Calculations on C₁₂O₁₂Ru₄S₄ (I4̄3m, cubic) with optB88-vdW yield a unit cell volume (Z = 2) of 1005 Å³ and a volume per atom of 15.71 Å³.

With OFR2, we obtain for ScYCSe (P6₃mc, hexagonal) a unit cell volume of 143.6 Å³, a number of atoms in the cell of 8 and a volume per atom of 17.95 Å³.

With MACE-MPA-0 (machine-learned potential), we obtain for GaAlSSe₂ (Cc, monoclinic) a unit cell volume of 566.3 Å³ and a number of formula units Z of 4.

Calculations on Li₇O₂Cl₃ (I4/mmm, tetragonal) with vdW-DF3-opt1 yield a unit cell volume of 295.9 Å³ and a number of formula units Z of 2.

Calculations on Si₃GeSn₂ (P3m1, trigonal) with PET-OMat-S (machine-learned potential) yield a unit cell volume (6 atoms) of 152.8 Å³.

With MACE-MPA-0 (machine-learned potential), we obtain for CaLaMn2O6 (Fm-3m) a unit cell volume of 466.1 Å³ and a number of atoms in the cell of 40.

With SOGGA, we obtain for InPt₂Mg (P4/mmm, tetragonal) a unit cell volume (4 atoms) of 64.47 Å³ and a volume per atom of 16.12 Å³.

With DFT (r2SCAN), we obtain for MnMo₂ (I4/mmm, tetragonal) (remark: not the ground state) a unit cell volume of 89.41 Å³, a number of formula units Z of 2 and a volume per atom of 14.90 Å³.

Calculations on PaMn₂Tl₃S₆ (C2/m, monoclinic) with DFT (r2SCAN) yield a unit cell volume of 571.9 Å³ and a number of formula units Z of 2.

Calculations on SnGeBi₄Te₈ (Cm, monoclinic) with rev-vdW-DF2 yield a unit cell volume of 936.3 Å³, a number of atoms in the cell of 28 and a volume per atom of 33.44 Å³.

Calculations on V₃Cr₂F₁₂ (P2, monoclinic) with r2SCAN+U yield a unit cell volume (Z = 1) of 200.8 Å³ and a volume per atom of 11.81 Å³.

Calculations on Zn₆Se₅Te (P3̄m1, trigonal) with DFT (PBEsol) yield a unit cell volume of 228.9 Å³ and a number of formula units Z of 1.

Calculations on GeF₄ (C2/c, monoclinic) with vdW-DF-cx yield a unit cell volume of 279.6 Å³ and a number of formula units Z of 4.

With DFT (PBEsol), we obtain for Ga₃IrY₂ (P6₃/mmc, hexagonal) a unit cell volume (Z = 2) of 218.0 Å³.

Calculations on ordered GeSe₀.₅Te₀.₅ (R3̄m, rhombohedral) with MACE-MPA-0 (machine-learned potential) yield a unit cell volume (hexagonal axes, 12 atoms) of 296.6 Å³ and a volume per atom of 24.72 Å³.

Calculations on SMoO₆ (P2₁/m, monoclinic) with SevenNet-l3i5 (machine-learned potential) yield a unit cell volume of 219.0 Å³ and a number of formula units Z of 2.

With DFT (r2SCAN), we obtain for ScSr₃As₃ (Cmce, orthorhombic) a unit cell volume of 1721 Å³, a number of formula units Z of 8 and a volume per atom of 30.73 Å³.

With DFT (r2SCAN), we obtain for AlPdMg (Pnma, orthorhombic) a unit cell volume (Z = 4) of 199.4 Å³.

With DFT (r2SCAN), we obtain for GaIr₃W₂ (P4/mmm, tetragonal) a unit cell volume (Z = 1) of 87.12 Å³ and a volume per atom of 14.52 Å³.

With DFT (PBEsol), we obtain for Pb2ZrSnSe6 (Cm) a unit cell volume of 625.4 Å³, a number of formula units Z of 2 and a volume per atom of 31.27 Å³.

Calculations on AgYHfMg (P4mm, tetragonal) with TM yield a unit cell volume of 90.16 Å³, a number of atoms in the cell of 4 and a volume per atom of 22.54 Å³.

With DFT (PBEsol), we obtain for CdSnAs2 (Cm) (remark: doubtful: it relaxed to a cell whose proportions differ from the given one's by over 8%) a unit cell volume (8 atoms) of 225.8 Å³ and a volume per atom of 28.22 Å³.

Calculations on SnPd₂Ti (P4/mmm, tetragonal) with vdW-DF-cx yield a unit cell volume (Z = 1) of 67.66 Å³.

Calculations on Ga₃Fe₂Mn (Cmmm, orthorhombic) with HSE03 (remark: doubtful) yield a unit cell volume (Z = 2) of 202.7 Å³.